Sb4Se3S3 (space group P2_1/m)
functional: r2SCAN with spin–orbit coupling
remark: The undoped crystal's own electrons and holes change the coefficient by 10 μV/K or more up to 10¹⁸ per cm³ at 900 K, and the second set's often at heavier doping and lower temperature too. Those values hang on the gap, and on giving electrons and holes the same relaxation time. r2SCAN usually makes a gap too narrow. HSE06 gives these bands a gap of 1.47 eV
intrinsic thermopower at 600 K with a scattering rate proportional to the density of states: -877 μV/K
intrinsic thermopower at 900 K with a scattering rate proportional to the density of states: -622 μV/K

Sr4SbNTe (space group Cmcm)
functional: HSE06 with spin–orbit coupling
intrinsic thermopower at 600 K with a scattering rate proportional to the density of states: -597 μV/K
intrinsic thermopower at 900 K with a scattering rate proportional to the density of states: -469 μV/K

Bi2SnSe4 (space group R-3m)
functional: HSE06 with spin–orbit coupling
intrinsic thermopower at 300 K with a scattering rate proportional to the density of states: -328 μV/K
intrinsic thermopower at 600 K with a scattering rate proportional to the density of states: -166 μV/K
intrinsic thermopower at 900 K with a scattering rate proportional to the density of states: -107 μV/K

InAl3Sb4 (space group P-43m)
functional: HSE06 with spin–orbit coupling
intrinsic thermopower at 600 K with a scattering rate proportional to the density of states: -454 μV/K
intrinsic thermopower at 900 K with a scattering rate proportional to the density of states: -188 μV/K

Li2CuAs (space group P6_3/mmc)
functional: HSE06 with spin–orbit coupling
intrinsic thermopower at 300 K with a scattering rate proportional to the density of states: -14 μV/K
intrinsic thermopower at 600 K with a scattering rate proportional to the density of states: -40 μV/K
intrinsic thermopower at 900 K with a scattering rate proportional to the density of states: -42 μV/K

Sr4SbPO (space group I4mm)
functional: r2SCAN with spin–orbit coupling
intrinsic thermopower at 900 K with a scattering rate proportional to the density of states: -692 μV/K

AgCu2TaS4 (space group P-42m)
functional: r2SCAN with spin–orbit coupling
intrinsic thermopower at 900 K with a scattering rate proportional to the density of states: 189 μV/K

SrMgSn (space group Pnma)
functional: HSE06 with spin–orbit coupling
intrinsic thermopower at 300 K with a scattering rate proportional to the density of states: 41 μV/K
intrinsic thermopower at 600 K with a scattering rate proportional to the density of states: 23 μV/K
intrinsic thermopower at 900 K with a scattering rate proportional to the density of states: 20 μV/K

indium(III) selenide (In2Se3) (space group Cc)
functional: r2SCAN with spin–orbit coupling
remark: The undoped crystal's own electrons and holes change the coefficient by 10 μV/K or more up to 10¹⁸ per cm³ at 900 K, and the second set's often at heavier doping and lower temperature too. Those values hang on the gap, and on giving electrons and holes the same relaxation time. r2SCAN usually makes a gap too narrow. HSE06 gives these bands a gap of 1.43 eV
intrinsic thermopower at 600 K with a scattering rate proportional to the density of states: -835 μV/K
intrinsic thermopower at 900 K with a scattering rate proportional to the density of states: -548 μV/K

MgCd3O4 (space group P-43m)
functional: r2SCAN with spin–orbit coupling
remark: The undoped crystal's own electrons and holes change the coefficient by 10 μV/K or more up to 10¹⁸ per cm³ at 600 K and up to 10¹⁹ at 900 K, and the second set's often at heavier doping and lower temperature too. Those values, of which some even have their sign reversed, hang on the gap, and on giving electrons and holes the same relaxation time. r2SCAN usually makes a gap too narrow. HSE06 gives these bands a gap of 1.83 eV
intrinsic thermopower at 600 K with a scattering rate proportional to the density of states: -611 μV/K
intrinsic thermopower at 900 K with a scattering rate proportional to the density of states: -377 μV/K

BaSn2 (space group P-3m1)
functional: r2SCAN with spin–orbit coupling
remark: The undoped crystal's own electrons and holes change the coefficient by 10 μV/K or more up to 10¹⁹ per cm³ at 300 K, up to 10²⁰ at 600 K and up to 10²⁰ at 900 K, and the second set's often at heavier doping and lower temperature too. Those values, of which some even have their sign reversed, hang on the overlap, and on giving electrons and holes the same relaxation time. r2SCAN can close a real gap. HSE06 gives these bands no gap
intrinsic thermopower at 300 K with a scattering rate proportional to the density of states: 75 μV/K
intrinsic thermopower at 600 K with a scattering rate proportional to the density of states: 68 μV/K
intrinsic thermopower at 900 K with a scattering rate proportional to the density of states: 58 μV/K

WTe2 (space group R3m)
functional: HSE06 with spin–orbit coupling
intrinsic thermopower at 600 K with a scattering rate proportional to the density of states: 113 μV/K
intrinsic thermopower at 900 K with a scattering rate proportional to the density of states: 136 μV/K